Computed values

| compound | symmetry | case | theory | remark | result |
|---|---|---|---|---|---|
| Sb4As2Te3 | P-3m1 | - | r2SCAN+D4 | - | net magnetic moment 0.00 μB/atom |
| Cs2MnV2O6Br2 | Cmm2 | - | r2SCAN+U | - | Neel temperature 32 K; mean field temperature 80 K; Curie Weiss temperature -84 K; magnon bandwidth 8.3 meV; fastest magnon speed 5.4 km/s |
| CoFeNb glass (atomic ratio Co:Fe:Nb = 49:33:18) | - | - | r²SCAN | a learned potential made the glass; this method failed its lab check | vibrational thermal conductivity at 300 K 0.84 W/(m K) |
| Nb2FeB2 | Immm | - | r²SCAN | - | magnetisation 0.43 T; spin polarisation at Fermi level 32 % |
| Ti2V2Mn3Co | R-3m | - | r²SCAN | - | shear modulus 73 GPa; Young's modulus 174 GPa |
| CaRh6Ge4 | P-6m2 | - | r²SCAN | - | interband ε2 (3 eV) 14; interband ε2 (5 eV) 8.2 |
| RbLiBr2 | Cmcm | - | r2SCAN+rVV10 | - | mean electron effective mass 0.39 m_e |
| ordered Hg0.5Cd0.5Te0.5S0.5 | R3m | - | HSE | - | computed least direct gap 0.31 eV; computed band gap with spin-orbit coupling 0.00 eV |
| CuCd(SeO3)2 | P21/c | - | r2SCANh | - | formation energy -0.97 eV/atom |
| Nb4SnC2Sb | P-6m2 | - | r²SCAN | - | shear modulus 83.0 GPa; Young's modulus 215 GPa; Poisson ratio 0.29; density 8.29 g/cm³; hydrostatic bulk modulus 171 GPa; universal anisotropy index 0.21 |
| CaMg2Ni2 | I4/mmm | - | r²SCAN | - | states at the Fermi level per eV per atom of its element (Ca 3d) 0.20; states at the Fermi level per eV per atom of its element (Ni 3d) 0.49 |
| NaCo5S8 | C2/m | - | r²SCAN | - | electron mass (along b) 0.72 m_e; electron mass (along c) 2.2 m_e; electron mass (normal to the bc plane) 2.9 m_e |
| NiTa2O6 | P321 | - | r2SCAN+U | - | bulk modulus 226 GPa |
| BaLu2CoO5 | Pnma | - | r2SCAN+U | - | mean Bader charge (Ba) 1.53 e; mean Bader charge (Lu) 2.16 e; mean Bader charge (Co) 1.26 e; mean Bader charge (O) -1.42 e |
| Sn5TeSe5 | C2/m | - | HSE | - | computed band gap with spin-orbit coupling 0.00 eV |
| Ca4In2N | I41/amd | - | r²SCAN | - | unscreened plasma energy of free electrons 2.58 eV; least unscreened plasma energy over polarisations 1.49 eV; lowest plasmon 10.49 eV; sunlight absorbed by an opaque piece 55 %; daylight through a 10 nm film 30 %; width of hyperbolic range 0.17 eV |
| NdBi2O4I | P4/mmm | holes | HSE | - | Seebeck coefficient at 900 K (doping 1e+18 per cm³) 734 μV/K; Seebeck coefficient at 900 K (doping 1e+19 per cm³) 536 μV/K; Seebeck coefficient at 900 K (doping 1e+20 per cm³) 339 μV/K; Seebeck coefficient at 900 K (doping 1e+21 per cm³) 159 μV/K |
| Ca2Ir4Ge3As | P-4m2 | - | r²SCAN | - | formation energy -0.69 eV/atom |
| (010) Hf3O3N2 surface | Cmcm | 2 O termination above 2 Hf | r²SCAN | - | outer atoms move out from slab middle (O) -0.04 Å |
| SrCaBiF2 | I4mm | - | r²SCAN | - | shear modulus 24.5 GPa; Young's modulus 63.3 GPa; Poisson ratio 0.29; density 5.66 g/cm³; hydrostatic bulk modulus 50.6 GPa; universal anisotropy index 0.17 |
| GeF2 | P2_12_12_1 | - | r2SCAN+rVV10 | - | mean electron effective mass 1.10 m_e |
| BaAl2Sb2O7 | R32 | at 300 K | r²SCAN | - | frequency below which heat is carried (50%) 46 cm-1; frequency below which heat is carried (90%) 133 cm-1 |
| BaRh2SnSb | P4/nmm | - | r²SCAN | - | volume 23.2 Å³/atom |
| CsEuSiS4 | P2_12_12_1 | at 600 K | r2SCAN+rVV10 | - | median speed (heat carriers along the worst direction) 1.2 km/s; median lifetime (heat carriers along the worst direction) 8.0 ps |